Computed values

Crystal	Space group	Theory	Result
Rb2Nd2NpS6	C2/m	r2SCAN+rVV10	net moment without 4f moments 0.00 μB per formula unit
Ho₃NiGe₂	Pnma, #62	r²SCAN	net moment without 4f moments 0.81 μB per formula unit; magnetisation without 4f moments 0.072 T; spin polarisation at Fermi level percent without 4f moments 2
double perovskite Sm₂NiMnO₆	-	r2SCAN+U	net moment without 4f moments 5 μB per formula unit; magnetisation without 4f moments 0.52 T
Nd3Fe5O12	Ia-3d	r2SCAN+U	net moment without 4f moments 5 μB per formula unit; magnetisation without 4f moments 0.23 T